DFT results

orthorhombic La<sub>3</sub>GaO<sub>6</sub> (Cmc2<sub>1</sub>) by AMSET without the carriers' screening of phonons (r2SCAN's bands fitted to HSE06's, with spin-orbit coupling) => electron mobility at 900 K (AMSET) 3 cm² V⁻¹ s⁻¹, AMSET power factor at 900 K and optimal electron doping 1.0 μW/(cm K²), n-type Seebeck coefficient S (10¹⁹ cm⁻³, 900 K, AMSET) -339 μV/K, maximum n-type thermoelectric figure of merit at 900 K for an assumed κ<sub>L</sub> 0.09, electron drift mobility along the second-best axis at T = 900 K from AMSET 3 cm² V⁻¹ s⁻¹, polar optical phonon scattering rate of electrons in the pure crystal at 900 K 658.9 per ps